We ran PBEsol on Cu$_{2}$IrPt (Fm$\bar{3}$m, cubic) (on the lattice of PtAgCu2) and found that its total magnetic moment per atom is 0.19 Bohr magnetons per atom.